Calculated properties

- As2Cs2O6Pu (C2/m): r2SCAN+rVV10 NN As–O separation 1.77 angstrom, NN Pu–O separation 2.24 angstrom, NN Cs–O separation 3.05 angstrom
- Mg-Pd-Sn compound Mg2Pd4Sn3 (C2/m): r2SCAN meta-GGA NN Pd–Sn separation 2.70 angstrom, NN Mg–Pd separation 2.76 angstrom
- rubidium vanadium oxide Rb2V3O8 (P4bm): r2SCAN+U NN V–O separation 1.60 angstrom, NN Rb–O separation 2.85 angstrom
- NbPt12Sn3 (P4/mmm): r2SCAN meta-GGA NN Nb–Pt separation 2.77 angstrom, closest Pt–Pt contact distance 2.77 angstrom, NN Pt–Sn separation 2.81 angstrom
- Pd-Cd-In compound PdCd2In (P6_3/mmc): r2SCAN meta-GGA NN Pd–In separation 2.68 angstrom, NN Pd–Cd separation 2.80 angstrom
- CeInCl4 (C2/c): r2SCAN+U NN Ce–Cl separation 2.73 angstrom, NN In–Cl separation 2.92 angstrom
- yttrium zirconium aluminum carbide Y2Zr4Al3C3 (C2/c): r2SCAN meta-GGA NN Zr–C separation 2.27 angstrom, NN Y–C separation 2.54 angstrom, closest Al–Al contact distance 2.93 angstrom
- magnesium rhodium boride MgRh2B2 (Fddd): r2SCAN meta-GGA NN Rh–B separation 2.03 angstrom, NN Mg–B separation 2.95 angstrom
- C9H6N2O5 (P-1): r2SCAN+rVV10 NN H–N separation 1.03 angstrom, NN C–H separation 1.08 angstrom, NN C–O separation 1.22 angstrom, NN C–N separation 1.35 angstrom, closest C–C contact distance 1.39 angstrom
- Pd8Bi2Sb (C2/m): r2SCAN meta-GGA NN Pd–Sb separation 2.68 angstrom, NN Pd–Bi separation 2.75 angstrom
- Y-Au compound YAu3 (Pm-3n): r2SCAN meta-GGA closest Au–Au contact distance 2.71 angstrom, NN Y–Au separation 3.03 angstrom
- lithium magnesium cobalt oxide Li4MgCo3O8 (C2/m): r2SCAN+U NN Co–O separation 1.88 angstrom, NN Mg–O separation 2.00 angstrom, NN Li–O separation 2.03 angstrom
- sodium lead copper fluoride Na2PbCuF6 (P2_1/c): r2SCAN+U NN Cu–F separation 1.91 angstrom, NN Na–F separation 2.28 angstrom, NN Pb–F separation 2.43 angstrom
- CuCoO3 (R-3): r2SCAN+U NN Co–O separation 1.90 angstrom, NN Cu–O separation 1.94 angstrom
- Co-Ga compound Co3Ga16 (Ccce): r2SCAN meta-GGA NN Co–Ga separation 2.32 angstrom, closest Ga–Ga contact distance 2.57 angstrom
- strontium silver tin sulfide SrAg2SnS4 (I222): r2SCAN meta-GGA NN Sn–S separation 2.40 angstrom, NN Ag–S separation 2.48 angstrom, NN Sr–S separation 3.20 angstrom
- magnesium iridium indium silicide Mg4Ir2InSi (P-6m2): r2SCAN meta-GGA NN Ir–In separation 2.54 angstrom, NN Ir–Si separation 2.54 angstrom, NN Mg–Ir separation 2.81 angstrom, closest Mg–Mg contact distance 2.85 angstrom
- barium bromoiodide (Pnma): r2SCAN+rVV10 NN Ba–Br separation 3.26 angstrom, NN Ba–I separation 3.64 angstrom
- cesium sodium zinc chloride Cs3NaZn2Cl8 (P-3m1): r2SCAN+rVV10 NN Zn–Cl separation 2.20 angstrom, NN Na–Cl separation 2.72 angstrom, NN Cs–Cl separation 3.30 angstrom
- As3La6P2Te (C2/m): r2SCAN+rVV10 NN La–As separation 2.99 angstrom, NN La–P separation 3.04 angstrom, NN La–Te separation 3.19 angstrom
- praseodymium iron oxide PrFeO3 (Pnma): r2SCAN+U NN Fe–O separation 2.01 angstrom, NN Pr–O separation 2.39 angstrom
- N2OZr2 (P1): r2SCAN meta-GGA NN Zr–N separation 2.08 angstrom, NN Zr–O separation 2.15 angstrom
- NaAg2ZnF6 (P21/c): r2SCAN meta-GGA NN Zn–F separation 1.99 angstrom, NN Na–F separation 2.21 angstrom, NN Ag–F separation 2.23 angstrom
- Cr-Pt-Cu compound CrPt6Cu5 (Immm): r2SCAN meta-GGA NN Cr–Pt separation 2.63 angstrom, NN Pt–Cu separation 2.64 angstrom
- Cs2KAcBr6 (P21/c): r2SCAN+rVV10 NN Ac–Br separation 3.01 angstrom, NN K–Br separation 3.16 angstrom, NN Cs–Br separation 3.61 angstrom
- Ni2CoV3(PO4)6 (P1): r2SCAN+U NN P–O separation 1.48 angstrom, NN V–O separation 1.84 angstrom, NN Co–O separation 1.97 angstrom, NN Ni–O separation 2.08 angstrom
- Zr2Ni9Ge (P4/mmm): r2SCAN meta-GGA NN Ni–Ge separation 2.48 angstrom, closest Ni–Ni contact distance 2.48 angstrom, NN Zr–Ni separation 2.60 angstrom
- NbRuTe4 (Pmn21): r2SCAN+rVV10 NN Ru–Te separation 2.66 angstrom, NN Nb–Te separation 2.67 angstrom
- KO2 (P21/c): r2SCAN meta-GGA closest O–O contact distance 1.33 angstrom, NN K–O separation 2.69 angstrom
- SrAg (Pnma): r2SCAN meta-GGA closest Ag–Ag contact distance 2.88 angstrom, NN Sr–Ag separation 3.34 angstrom
- CoHf6N4 (Cmcm): r2SCAN meta-GGA NN Hf–N separation 2.24 angstrom, NN Co–Hf separation 2.54 angstrom
- LiLuPdSi (F-43m): r2SCAN meta-GGA NN Li–Lu separation 2.74 angstrom, NN Li–Si separation 2.74 angstrom, NN Lu–Pd separation 2.74 angstrom